crystal & symmetry & case & functional & result \\
\hline
hexagonal SrHoSi₄N₇ & P6₃mc & - & r²SCAN & electron effective mass 0.49 m_e \\
triclinic Zn₁₅SnSi₈O₃₂ & P1 & - & r²SCANh & volume 12.6 Å³/atom \\
tetragonal Nb₅GaSn₂ & I4/mcm & - & r²SCAN & mean Bader basin volume (Nb) 17.0 Å³; mean Bader basin volume (Ga) 16.7 Å³; mean Bader basin volume (Sn) 22.6 Å³ \\
tetragonal BiZnO₂F & P4mm & - & r²SCAN+rVV10 & mean on site force constant (Bi) 230 N/m; mean on site force constant (Zn) 186 N/m; mean on site force constant (O) 183 N/m; mean on site force constant (F) 72 N/m \\
cubic MgScZnSn & F4̄3m & - & GGA-PBEsol & density of states within about 0.2 eV of the Fermi level 0.758 states/eV per atom; mean Fermi velocity 4.998 10⁵ m/s; elastic constant C11 49.96 GPa; elastic constant C12 69.16 GPa; elastic constant C44 19.14 GPa; Drude plasma energy (mean over directions) 5.823 eV \\
SrIrGa6 & P4/mmm & - & r²SCAN & elastic constant (C11) 134 GPa; elastic constant (C12) 43.8 GPa; elastic constant (C13) 61.7 GPa; elastic constant (C33) 126 GPa; elastic constant (C44) 34.0 GPa; elastic constant (C66) 33.1 GPa \\
trigonal NaPbCrF₆ & P3̄1c & - & r²SCAN+U & sizes of spin moments (with spin-orbit coupling, Cr) 2.41 μB; net spin moment (with spin-orbit coupling) 3.00 μB per formula unit \\
rhombohedral Al₂Ga₂BP₅ & R3m & R3m atomic arrangement with 0% mixed pairs & GGA-PBEsol & formation energy -0.31 eV/atom \\
orthorhombic beryllium silicon nitride & Pna2₁ & - & TASK & theoretical excess of the least direct gap over the band gap in TASK 0.16 eV \\
cubic Sm₂MnGa₆ & Fm3̄m & - & r²SCAN & rms displacement along one axis at 298 K (Sm) 0.079 Å; rms displacement along one axis at 298 K (Mn) 0.081 Å; rms displacement along one axis at 298 K (Ga) 0.086 Å \\
tetragonal Mg₂TeS & I4̄2d & mobile holes (h⁺) & HSE06 + spin-orbit coupling & highest power factor over relaxation time (300 K) 12 ×10¹⁰ W/(m K² s); highest power factor over relaxation time (600 K) 22 ×10¹⁰ W/(m K² s); highest power factor over relaxation time (900 K) 26 ×10¹⁰ W/(m K² s) \\
trigonal La₆Al₂GeS₁₄ & P3 & - & r²SCAN & energy above hull 1 meV/atom; cohesive energy 5.32 eV/atom; density 4.30 g/cm³ \\
orthorhombic Bi₂TeO₆(110) covered by hexagonal PtSb(101̄0) & - & - & r²SCAN+rVV10 & shortest distance across 1.97 Å; interface dipole -0.45 eV \\
orthorhombic CrFe₅ & Cmmm & - & r²SCAN & reflectance (450 nm) 59 %; reflectance (550 nm) 59 %; reflectance (633 nm) 60 %; reflectance (650 nm) 60 % \\
triclinic YPSe₂S₂ & P1̄ & - & r²SCAN+rVV10 shifted to the HSE06 gap & refractive index at long wavelengths 2.43; electronic permittivity 5.92; refractive index at 589 nm 2.57; birefringence at long wavelengths 0.165; birefringence at 589 nm 0.204; onset of direct absorption at 1 per μm 2.97 eV \\
Ta4Sn2C3 & P-3m1 & - & r²SCAN & density 11.57 g/cm³; cohesive energy 7.25 eV/atom; states at Fermi level 0.30 per eV per atom \\
rhombohedral Hf₃Rh₄Zn & R3̄m & - & r²SCAN & states at the Fermi level per eV per atom of its element (Hf 5d) 0.58; states at the Fermi level per eV per atom of its element (Rh 4d) 0.77; states at the Fermi level per eV per atom of its element (Zn 3d) 0.008 \\
monoclinic K₂Co₃O₆ & C2 & - & r²SCAN+U shifted to the HSE06 gap & refractive index at 589 nm (perpendicular to the ab plane) 2.12; refractive index at 589 nm (at 26° from b) 2.58; refractive index at 589 nm (at 26° from a) 2.60 \\
orthorhombic ZrMnGa & Imma & - & r²SCAN & resistivity times mean free path along worst axis 18.8 ×10⁻¹⁶ Ω m²; spin polarisation of current 11 % \\
orthorhombic TaS₂Br & Cmcm & - & r²SCAN+rVV10 & mean Bader basin volume (Ta) 11.7 Å³; mean Bader basin volume (S) 21.7 Å³; mean Bader basin volume (Br) 28.0 Å³ \\
Al(SH)Se & Cm & - & r²SCAN+rVV10 & band centre from the valence band top (filled shells, S 3p) -2.66 eV \\
monoclinic SrMg₂Sn₂ & P2₁/m & - & r²SCAN & formation energy -0.49 eV/atom \\
monoclinic YHfF₇ & P2₁ & electron transport & r²SCAN + spin-orbit coupling & Seebeck coefficient at 300 K (doping 1e+18 per cm³) -632 μV/K; Seebeck coefficient at 300 K (doping 1e+19 per cm³) -434 μV/K; Seebeck coefficient at 300 K (doping 1e+20 per cm³) -242 μV/K; Seebeck coefficient at 300 K (doping 1e+21 per cm³) -88 μV/K \\
rhombohedral AlGeSe & R3̄m & 300 K & r²SCAN+rVV10 & median speed (heat carriers along the best direction) 2.0 km/s; median lifetime (heat carriers along the best direction) 42 ps \\